Formula; Space group; Theory; Vibrational free energy at 50 K [meV atom⁻¹]; Vibrational free energy at 100 K [meV atom⁻¹]; Vibrational free energy at 200 K [meV atom⁻¹]; Vibrational free energy at 298 K [meV atom⁻¹]; Vibrational free energy at 600 K [meV atom⁻¹]; Vibrational free energy at 1000 K [meV atom⁻¹]
Y2ScIn3Se6; C2/m; r2SCAN+rVV10; 20; 12; -16; -56; -223; -505
KOH·H2O; P21/c, monoclinic; DFT-r2SCAN; 178; 176; 166; 151; 80; -57
BaPb3-type YAl3; -; DFT-r2SCAN; 41; 39; 26; 3; -107; -313
BaLaZnNbO6; P1, triclinic; DFT-r2SCAN; 54; 52; 39; 18; -84; -277
RbDyS2; R-3m, rhombohedral; r2SCAN+rVV10; 29; 24; 3; -29; -169; -416
Sr2BiAlS5; Cmc21, orthorhombic; DFT-r2SCAN; 34; 30; 11; -18; -150; -383
Bi2MnTe4; R-3m, rhombohedral; r2SCAN+rVV10; 15; 6; -27; -71; -253; -554
Ca3C3Se; P1, triclinic; DFT-r2SCAN; 67; 65; 52; 31; -71; -260
Ho(TeO3)Cl; Pnma, orthorhombic; DFT-r2SCAN; 53; 50; 33; 9; -106; -314
BaGeV2O8; P-3, trigonal; DFT-r2SCAN; 74; 72; 62; 45; -43; -213
Na4CuAuAs2; C2/m; DFT-r2SCAN; 24; 19; -5; -40; -190; -450
orthorhombic LiCuVO4; -; DFT-r2SCAN; 71; 70; 62; 47; -35; -198
BaCo4Sb2O12; I4/m, tetragonal; r2SCAN+U; 79; 78; 72; 59; -13; -163
Ag3SnP7; P21/m, monoclinic; DFT-r2SCAN; 43; 39; 23; -3; -123; -340
nalipoite (NaLi2PO4); -; DFT-r2SCAN; 86; 85; 78; 65; -7; -156